Calculated properties

* SbB3O6 (C2): DFT (r2SCAN) mean phonon frequency ⟨ω⟩ for Sb atoms 156 1/cm, mean phonon frequency ⟨ω⟩ for B atoms 886 1/cm, mean phonon frequency ⟨ω⟩ for O atoms 551 1/cm
* GaAuO2 (P63/mmc): DFT (r2SCAN) average phonon frequency 322 1/cm, Debye temp. (from avg. phonon frequency) 617 K, maximum phonon gap 0 1/cm, vibrational energy at 0 K 59.8 meV atom⁻¹, specific heat capacity at constant volume cV (T = 298 K) 0.265 J g⁻¹ K⁻¹
* ScSb3Te6 (R-3m): r2SCAN+rVV10 mean phonon frequency ⟨ω⟩ for Sc atoms 172 1/cm, mean phonon frequency ⟨ω⟩ for Sb atoms 93 1/cm, mean phonon frequency ⟨ω⟩ for Te atoms 92 1/cm
* MnNiAg2O4 (P2/m): r2SCAN+U mean phonon frequency ⟨ω⟩ for Ag atoms 127 1/cm, mean phonon frequency ⟨ω⟩ for Ni atoms 237 1/cm, mean phonon frequency ⟨ω⟩ for Mn atoms 329 1/cm, mean phonon frequency ⟨ω⟩ for O atoms 465 1/cm